rhombohedral Li₂CuScN₂ [R3̄m, no. 166] was studied in PBEsol, where its compression modulus equals 133 GPa.

Within PBEsol, HfNi4Pt [F-43m] is found to have a cell volume per atom of 12.4 A^3/atom.

Within band alignment in G0W0 (on r²SCAN's bands), the (100) surface of RbNa(OH)2 [I4/mcm] is found to have an IP (G0W0, most stable surface) of 7.06 eV and a surface EA (G0W0) of -0.14 eV.

orthorhombic Ta₂AlCo₅ [C222, no. 21] was studied in EAM (force field), where its isotropic shear modulus μ (Hill approximation) equals 50.30 GPa, its modulus of elasticity (Hill average) equals 138.6 GPa, its highest zone-center phonon frequency of the computed cell equals 342.1 1/cm, its formation energy referenced to the I4/mmm phases of TaAl₃ and TaCo₃ equals 14.87 meV per atom, its polycrystalline Poisson's ratio ν (Hill average) equals 0.378 and its longitudinal sound velocity vl (polycrystalline) equals 4.838 km s⁻¹.

Ti on Al's site in Al4SiO8 [C2/m] (site 4i at 0.24 0 0.64) was studied in HSE06, where its (+1/0) defect level above the top of the valence band equals 3.17 eV, its (+1/0) defect level below the bottom of the conduction band equals 3.46 eV, its (0/-1) defect level above the top of the valence band equals 5.82 eV and its (0/-1) defect level below the bottom of the conduction band equals 0.81 eV.

Within HSE06, monoclinic Pb₃Be₃S₂Se₄ [Cm, no. 8] (+1.5% uniaxial strain along [010]) is found to have a calculated band gap of 1.65 eV.

Heusler FeCo₂Ge was studied in LDA, where its net magnetic moment μ equals 1.22 μB per atom. Experimentally, it has a saturation moment per atom of 1.39 μB (at 4.2 or 5 K).

Within RPA+ on r²SCAN's orbitals, Oᵢ migration in silicon carbide (4H, net charge 0) (remark: this method missed its lab check) is found to have an Em in the (0 0 1) plane of 2.88 eV.

Within r2SCAN, monoclinic Sr₂CaWO₆ [C2/m, no. 12] is found to have a hole effective mass at 10° from [101̄] of 2.2 mₑ, a hole effective mass at 24° from [101] of 5.6 mₑ and a hole mass along the b-axis of 6.0 mₑ.

Within PBEsol+D3, tetragonal LiSr₂NSe [P4/mmm, no. 123] (remark: without LO-TO splitting) is found to have a top zone-centre optical mode of 571 1/cm.

Within r2SCAN, tetragonal Rh₂PdGa₂ [P4/mbm, no. 127] is found to have a N_4d(EF) of Rh in states/(eV·Rh atom) of 0.49, a N_4d(EF) of Pd in states/(eV·Pd atom) of 0.34, a N_4s(EF) of Ga in states/(eV·Ga atom) of 0.030 and a N_4p(EF) of Ga in states/(eV·Ga atom) of 0.21.

trigonal B₂Al₂P₃As [P3m1, no. 156] was studied in r2SCAN, where its lowest zone-centre optic mode frequency (negative when imaginary) equals 86.67 1/cm, its average electronic part of the relative permittivity equals 9.056 and its mean long-wavelength refractive index equals 3.009.

Within PBEsol, cubic Pb₂FeNbO₆ [Fm3̄m, no. 225] (remark: not the ground state) is found to have a density of states within about 0.4 eV of the Fermi energy of 0.190 states/eV per atom and a highest zone-center phonon frequency of the computed cell of 764.6 1/cm.

antiperovskite Mn3PdN [Pm-3m] was studied in r2SCAN, where its upper limit of the phonon spectrum equals 613 1/cm, its average phonon frequency equals 244 1/cm, its Debye temperature ΘD based on the mean phonon frequency ⟨ω⟩ equals 468 K, its widest phononic band gap equals 72 1/cm, its energy of zero-point lattice vibrations equals 45.3 meV per atom and its isochoric specific heat capacity (298 K) equals 0.380 J/g·K.

Within r²SCAN+rVV10, hexagonal Ba₃BiN [P6₃/mmc, no. 194] is found to have a κL along a at 300 K (BTE, r2SCAN) of 0.89 W/(m·K), a component of the lattice thermal conductivity tensor along b at 300 K (DFT-r2SCAN, BTE) of 0.89 W/(m·K), a c-axis lattice thermal conductivity at 300 K from the Boltzmann transport equation with r2SCAN of 2.79 W/(m·K), a phonon mean free path at which the normalized cumulative κL reaches 0.5 (BTE with r2SCAN, T = 300 K) of 8.6 nm, a κL (avg., isotopically pure, 300 K, r2SCAN-BTE) of 1.53 W/(m·K) and a four-phonon (4ph) share of scattering among the phonons responsible for heat transport at 300 K from the Peierls–Boltzmann equation in r2SCAN of 13.9 %.

orthorhombic Sc₃AsP [Pmmn, no. 59] was studied in r2SCAN, where its resistivity–mean free path product along the worst axis equals 43.2 ×10⁻¹⁶ Ω m².

orthorhombic CaInAlS₄ [Cmcm, no. 63] was studied in r2SCAN, where its E_hull equals 35 meV per atom, its cohesive energy Ec equals 4.25 eV atom⁻¹ and its ρ equals 3.04 g/cc.

hexagonal YbNiAl [P6̄2m, no. 189] was studied in r2SCAN, where its formation energy from the elements equals -0.48 eV atom⁻¹.

Within r²SCAN+rVV10, trigonal Lu₃SCl₇ [P3m1, no. 156] is found to have a magnitude of e²qQ/h at the S site of 0.250 MHz and a highest-frequency S NQR line of 0.125 MHz.

orthorhombic RuVMo₂N₂ [Amm2, no. 38] was studied in LDA, where its calculated band gap equals 0.00 eV.

Within r²SCAN+rVV10, triclinic C₁₅H₁₃NO₇S [P1̄, no. 2] is found to have an effective hole mass along a direction 10° from the a axis of 3.3 mₑ, a hole effective mass at 6° from [011̄] of 7.2 mₑ and a hole effective mass at 15° from [11̄1̄] of 38 mₑ.

Within r2SCAN, LaAgSi [Immm] is found to have a mean Bader charge on lanthanum atoms of 1.57 e, a mean Bader charge on silver atoms of -0.73 e and a mean Bader charge on silicon atoms of -0.84 e.

Within r²SCAN+rVV10, LiCrP2S7 [C2] is found to have an AFM–PM transition temperature TN of 6.5 K, a TMF of 13 K, a Weiss constant θ of -22 K, a spin-wave bandwidth of 3.0 meV, a spin-wave velocity along the fastest direction of 2.1 km s⁻¹ and a minimum magnon velocity v_min of 0.38 km s⁻¹.

Within r²SCAN + SOC, tetragonal Mn₆FeCo [P4/mmm, no. 123] is found to have a Fe orbital moment for magnetization along the c axis of 0.020 μ_B and a Co orbital moment for magnetization along the c axis of 0.046 μ_B.

Within PET-MAD-S 1.6 (machine-learned potential), cubic CaAgCu₄ [F4̄3m, no. 216] is found to have a longitudinal sound velocity vl (polycrystalline) of 4.176 km s⁻¹, a transverse elastic wave velocity in the polycrystal of 2.254 km s⁻¹ and a θD from elastic constants of 304.1 K.

tetragonal magnesium indium sulfide [I4̄2m, no. 121] was studied in r²SCAN+rVV10 shifted to the HSE06 gap, where its refractive index n (λ → ∞) equals 2.24, its electronic dielectric constant equals 5.03, its real refractive index (589 nm) equals 2.36, its long-wavelength birefringence equals 0.022, its optical anisotropy Δn (589 nm) equals 0.021 and its constringence equals 13.

orthorhombic GaInNAs [Pmn2₁, no. 31] (-1% biaxial strain in the (001) plane) was studied in optB88-vdW, where its calculated band gap equals 0.00 eV.

orthorhombic Sc₂ZrN₃ [Immm, no. 71] was studied in PBEsol, where its formation energy from the elements equals -2.08 eV atom⁻¹.

monoclinic Pt₂ZrTeSe₅ [Cm, no. 8] was studied in r2SCAN (remark: doubtful), where its electron effective mass equals 0.47 mₑ.

Within r2SCAN, monoclinic SrSi₇N₁₀ [Pc, no. 7] (at 600 K) is found to have a frequency at which the normalised accumulated lattice thermal conductivity reaches 50% of 299 1/cm and a frequency at which the normalised accumulated lattice thermal conductivity reaches 90% of 606 1/cm.

Within r²SCAN+U, tetragonal CsK₂UF₈ [I4/mmm, no. 139] is found to have a 5p-projected electron count per Cs site in the occupied bands of 5.9, an occupied Cs 5p band centre relative to the VBM of -6.27 eV, a 3p-projected electron count per K site in the occupied bands of 6.0, an occupied K 3p band centre relative to the VBM of -11.35 eV, a 6d-projected electron count per U site in the occupied bands of 1.3 and an occupied U 6d band centre relative to the VBM of -4.54 eV.

Within r2SCAN, orthorhombic ordered Mg₀.₇₅Zn₀.₂₅O [Cmmm, no. 65] is found to have a static relative permittivity of 12.3.